## Ge2SeTe in No. 8
HSE06 results
min. internuclear distance: 2.631 Å

## Ba2GaSnAs in No. 11
r²SCAN results
min. internuclear distance: 2.386 Å